crystal, space group, theory, result
ScInN2, R-3m, PET-OMAD-S (machine-learned potential), conventional cell volume (hexagonal axes) 142.1 Å³; number of atoms in the cell 12
ZrSnS4, P2/m, PBE+D3(BJ), unit cell volume 133.0 Å³; number of atoms in the cell 6
Tl3NbP2Cl2, "Fmm2, orthorhombic", rev-vdW-DF2, cell volume V (Z = 4) 950.5 Å³; volume per atom 29.70 Å³
KCs2P, "Fm-3m, cubic", PBEsol+D3, cell volume (16 atoms) 563.6 Å³
Cs2LiIrC6N6, "Fm-3m, cubic", GGA-PBEsol, cell volume (Z = 4) 1220 Å³
zircon ThGeO4, -, HSE, cell volume V (Z = 4) 343.4 Å³; volume per atom 14.31 Å³
CuAl3, "I4/mmm, tetragonal", r²SCAN, unit cell volume 118.0 Å³; number of atoms in the cell 8; volume per atom 14.75 Å³
Hf4CN3, "R-3m, rhombohedral", r²SCAN, "cell volume V (hexagonal axes, 24 atoms) 283.9 Å³; volume per atom 11.83 Å³"